{"compound": "BiB₃O₆", "space_group": "P2₁", "method": "r2SCAN meta-GGA", "magnetic moment per atom [Bohr magnetons per atom]": 0.0}